We ran DFT (r2SCAN) on K3Cr2VSe6 (No. 12) and found that its volume is 24 Å³ per atom. We ran DFT (r2SCAN) on Pb2Ge7Si3 (No. 156) (remark: without LO-TO splitting) and found that its highest zone-center phonon is 443 cm⁻¹. When Te incorporated on the Cl sublattice (TeCl) (2-fold site) in NbCl3I (No. 12) (1-in-18 replacement) is calculated with rVV10, the substitution energy is 2.3 eV. When Y3MoO7 (C2221) is calculated with r2SCAN+U, the electron mass (along c) is 0.80 m_e, the electron mass (along b) is 1.4 m_e and the electron mass (along a) is 1.9 m_e. We ran r2SCAN+rVV10 on KNiPS4 (P42/mnm) and found that its shear modulus is 7.9 GPa, its Young's modulus is 21.0 GPa, its Poisson ratio is 0.33, its density is 2.38 g/cm³, its hydrostatic bulk modulus is 18.8 GPa and its universal anisotropy index is 5.9. When Mo5Si2 (No. 139) is calculated with DFT (r2SCAN), the magnetic moment is 0.0 μB per atom. When TaMoRh8 (No. 65) ((001) in-plane biaxial strain of +2%) is calculated with PET-OMat-S (machine-learned potential), the volume is 15 Å³ per atom. When Ba2ScPt4Sn3 (P-4m2) is calculated with DFT (r2SCAN), the nearest neighbours (Pt–Sn) is 2.70 Å, the nearest neighbours (Sc–Pt) is 2.75 Å and the nearest neighbours (Ba–Pt) is 3.54 Å. We ran DFT (r2SCAN) on CaNi5Ge2 (No. 71) and found that its formation energy is -0.3 eV per atom. We ran r2SCAN+rVV10 on C4H3N5 (No. 14) and found that its mean Bader basin volume (C) is 9.1 Å³, its mean Bader basin volume (H) is 5.6 Å³ and its mean Bader basin volume (N) is 13.3 Å³. When Nb3Ta/a-ZrO2 is calculated with DFT (r2SCAN) (remark: a learned potential made the glass; this method failed a lab check: effective work function on HfO₂), the effective work function is 3.93 eV. We ran DFT (r2SCAN) on NbNi9In2 (P4/mmm) and found that its quadrupole coupling size (In) is 8.54 MHz and its highest NQR line (In) is 1.42 MHz.